When rhombohedral La$_{2}$Ni$_{15}$Ag$_{2}$ intermetallic (R$\bar{3}$m, no. 166) is calculated with DFT (r2SCAN), the on-site magnetic moment m_La is -0.10 Bohr magnetons.
When tetragonal lanthanum copper gold germanide La$_{2}$Cu$_{4}$AuGe$_{3}$ (P$\bar{4}$m2, no. 115) is calculated with DFT (r2SCAN), the density of states at the Fermi level with spin-orbit coupling is 0.39 per eV per atom.
When orthorhombic potassium silver plutonium telluride KAgPuTe$_{3}$ (Cmcm, no. 63) is calculated with r²SCAN+rVV10, the VB1–VB2 splitting in the spin channel of the VBM is 0.00 eV.
When CsCrO₃(OH) (P2₁/c, monoclinic) is calculated with hybrid DFT (HSE06), the calculated VBM–CBM gap is 4.4 eV.